Computed values

crystal  space group  method  result
hexagonal Ni3 Y2 Zn1  P63/mmc, #194  DFT-r2SCAN  V_zz(Zn) -4.33 ×10²¹ V/m²; Zn quadrupolar asymmetry parameter η_Q 0.00; absolute value of the nuclear quadrupole coupling constant of zinc 12.8 MHz; highest nuclear quadrupole resonance frequency of zinc 3.84 MHz
tetragonal As1 Ca1 Ga1 Ir2  P4/nmm, #129  DFT-r2SCAN  V_zz(Ca) 1.16 ×10²¹ V/m²; Ca quadrupolar asymmetry parameter η_Q 0.00; absolute value of the nuclear quadrupole coupling constant of calcium 1.14 MHz; highest nuclear quadrupole resonance frequency of calcium 0.245 MHz; V_zz(Ga) -3.14 ×10²¹ V/m²; Ga quadrupolar asymmetry parameter η_Q 0.00
CsPdP4O12  P21  DFT-r2SCAN  V_zz(Cs) -9.18 ×10²¹ V/m²; Cs quadrupolar asymmetry parameter η_Q 0.60; absolute value of the nuclear quadrupole coupling constant of cesium 0.762 MHz; highest nuclear quadrupole resonance frequency of cesium 0.157 MHz
hexagonal Al1 Lu1 O3  P63/mmc, #194  DFT-r2SCAN  V_zz(Lu) 20.5 ×10²¹ V/m²; Lu quadrupolar asymmetry parameter η_Q 0.00; absolute value of the nuclear quadrupole coupling constant of lutetium 1726 MHz; highest nuclear quadrupole resonance frequency of lutetium 370 MHz; V_zz(Al) -3.91 ×10²¹ V/m²; Al quadrupolar asymmetry parameter η_Q 0.00
L10 NiCu  P4/mmm  DFT-r2SCAN  V_zz(Ni) -1.82 ×10²¹ V/m²; Ni quadrupolar asymmetry parameter η_Q 0.00; absolute value of the nuclear quadrupole coupling constant of nickel 7.14 MHz; highest nuclear quadrupole resonance frequency of nickel 3.57 MHz; V_zz(Cu) -0.76 ×10²¹ V/m²; Cu quadrupolar asymmetry parameter η_Q 0.00
Mn2Pd9In  P4/mmm  DFT-r2SCAN  V_zz(Mn) -0.10 ×10²¹ V/m²; Mn quadrupolar asymmetry parameter η_Q 0.00; absolute value of the nuclear quadrupole coupling constant of manganese 0.793 MHz; highest nuclear quadrupole resonance frequency of manganese 0.238 MHz; V_zz(In) 0.21 ×10²¹ V/m²; In quadrupolar asymmetry parameter η_Q 0.00
orthorhombic Ac2 Bi1 Li1 S5  Cmc21, #36  DFT-r2SCAN  V_zz(Li) 0.136 ×10²¹ V/m²; Li quadrupolar asymmetry parameter η_Q 0.32; absolute value of the nuclear quadrupole coupling constant of lithium 0.131 MHz; highest nuclear quadrupole resonance frequency of lithium 0.067 MHz; V_zz(Bi) -16.2 ×10²¹ V/m²; Bi quadrupolar asymmetry parameter η_Q 0.25
Rb3AcBi2O6  P-3m1  DFT-r2SCAN  V_zz(Bi) -52.4 ×10²¹ V/m²; Bi quadrupolar asymmetry parameter η_Q 0.00; absolute value of the nuclear quadrupole coupling constant of bismuth 535 MHz; highest nuclear quadrupole resonance frequency of bismuth 89.2 MHz; V_zz(Ac) -9.82 ×10²¹ V/m²; Ac quadrupolar asymmetry parameter η_Q 0.00